Experimentally, ZnS (cubic, F-43m) has a hole mobility of 0.001 m²/(V s) (298 K). Experimentally, ZnS (phase not stated) has a hole mobility of 10 cm²/(V s) (300 K, high purity) and a hole mobility of 10 cm²/(V s) (300 K, high-purity). PBEsol on HSE06 bands + spin-orbit coupling predicts that wurtzite ZnS (P63mc) has a hole mobility within the (001) plane at 300 K of 41.68 cm²/(V s), an out-of-plane (c-axis) hole mobility at 300 K of 28.50 cm²/(V s), a 300 K mobility of holes in the loading direction of 41.68 cm²/(V s) and an average μh normal to the stress axis at 300 K of 35.09 cm²/(V s).